Computed values

formula, symmetry, method, result
MoPrO₄, #15, r2SCAN+U, minimum Mo–O interatomic distance 1.85 Å; minimum Pr–O interatomic distance 2.42 Å
Sc₄AuCBi, #63, r2SCAN, minimum Sc–C interatomic distance 2.23 Å; minimum Sc–Au interatomic distance 2.81 Å; minimum Sc–Bi interatomic distance 2.92 Å
Pt₉MoSc₂, #123, r2SCAN, minimum Mo–Pt interatomic distance 2.76 Å; Pt–Pt nearest-neighbor distance 2.76 Å; minimum Sc–Pt interatomic distance 2.78 Å
NbHfSb, #59, r2SCAN, minimum Nb–Sb interatomic distance 2.84 Å; minimum Hf–Sb interatomic distance 2.87 Å
ScCoB2, Pnma, r2SCAN, B–B nearest-neighbor distance 1.68 Å; minimum Co–B interatomic distance 2.09 Å; minimum Sc–B interatomic distance 2.44 Å
Na2CeNdSe4, P2/m, r2SCAN+rVV10, minimum Nd–Se interatomic distance 2.96 Å; minimum Ce–Se interatomic distance 2.97 Å; minimum Na–Se interatomic distance 3.04 Å
SnRb₂O₂, #19, r2SCAN, minimum Sn–O interatomic distance 2.00 Å; minimum Rb–O interatomic distance 2.81 Å
Au₂CuSc₃, #123, r2SCAN, minimum Sc–Cu interatomic distance 2.83 Å; minimum Sc–Au interatomic distance 2.92 Å
C₆H₁₅NO₈, #4, r2SCAN+rVV10, minimum H–O interatomic distance 0.98 Å; minimum H–N interatomic distance 1.03 Å; minimum C–H interatomic distance 1.09 Å; minimum C–O interatomic distance 1.23 Å
U₂La₂Se₇, #44, r2SCAN+rVV10, minimum U–Se interatomic distance 2.80 Å; minimum La–Se interatomic distance 2.92 Å
Ca2Pt4GeAs3, P-4m2, r2SCAN, minimum Pt–As interatomic distance 2.44 Å; minimum Pt–Ge interatomic distance 2.52 Å; minimum Ca–As interatomic distance 3.28 Å
Li3Tb2DyS6, C2/m, r2SCAN, minimum Dy–S interatomic distance 2.73 Å; minimum Li–S interatomic distance 2.73 Å; minimum Tb–S interatomic distance 2.74 Å
Cu₂S, #62, r2SCAN, minimum Cu–S interatomic distance 2.22 Å
TlAgC₂O₆, #148, r2SCAN, minimum C–O interatomic distance 1.29 Å; minimum Tl–O interatomic distance 2.27 Å; minimum Ag–O interatomic distance 2.45 Å
Tl3La2ScTe6, C2/m, r2SCAN+rVV10, minimum Sc–Te interatomic distance 2.98 Å; minimum La–Te interatomic distance 3.20 Å; minimum Tl–Te interatomic distance 3.40 Å
PrNdCl6, P-6, r2SCAN+rVV10, minimum Nd–Cl interatomic distance 2.90 Å; minimum Pr–Cl interatomic distance 2.91 Å
HoHSe, #187, r2SCAN, minimum Ho–H interatomic distance 2.20 Å; minimum Ho–Se interatomic distance 2.93 Å
Co₂YLaGe₄, #38, r2SCAN, minimum Co–Ge interatomic distance 2.24 Å; minimum Y–Ge interatomic distance 3.09 Å; minimum La–Ge interatomic distance 3.18 Å
Al₃La₉N₂, #164, r2SCAN, minimum La–N interatomic distance 2.44 Å; minimum La–Al interatomic distance 3.58 Å
Co3Se2S2, C2/m, r2SCAN, minimum Co–S interatomic distance 2.23 Å; minimum Co–Se interatomic distance 2.43 Å
Gd₃BS₆, #36, r2SCAN, minimum B–S interatomic distance 1.95 Å; minimum Gd–S interatomic distance 2.67 Å
CoLa₃SiS₇, #173, r2SCAN, minimum Si–S interatomic distance 2.09 Å; minimum Co–S interatomic distance 2.51 Å; minimum La–S interatomic distance 2.85 Å
PuLiCsBr₅, #15, r2SCAN+U, minimum Li–Br interatomic distance 2.55 Å; minimum Pu–Br interatomic distance 2.88 Å; minimum Cs–Br interatomic distance 3.55 Å
RhCu₆F₁₂, #148, r2SCAN, minimum Cu–F interatomic distance 1.95 Å; minimum Rh–F interatomic distance 2.00 Å
LiZn2InTe4, I-42m, r2SCAN+rVV10, minimum Zn–Te interatomic distance 2.65 Å; minimum Li–Te interatomic distance 2.69 Å; minimum In–Te interatomic distance 2.79 Å
CeIr4B4, P42/n, r2SCAN, B–B nearest-neighbor distance 1.86 Å; minimum Ir–B interatomic distance 2.09 Å; minimum Ce–B interatomic distance 2.91 Å
MgN₃O₉, #9, r2SCAN, minimum N–O interatomic distance 1.22 Å; minimum Mg–O interatomic distance 2.06 Å
zinc-blende InSb, #216, r2SCAN+rVV10, minimum In–Sb interatomic distance 2.82 Å
Al₂Ti₅Sb, #140, r2SCAN, Al–Al nearest-neighbor distance 2.63 Å; minimum Ti–Al interatomic distance 2.70 Å; minimum Ti–Sb interatomic distance 2.83 Å
V5Sb, Cmmm, r2SCAN, V–V nearest-neighbor distance 2.57 Å; minimum V–Sb interatomic distance 2.69 Å
Ga₃Co₃V₂, #71, r2SCAN, minimum Co–Ga interatomic distance 2.48 Å; V–V nearest-neighbor distance 2.49 Å
RuCoSi, #129, r2SCAN, minimum Co–Si interatomic distance 2.33 Å; minimum Ru–Si interatomic distance 2.36 Å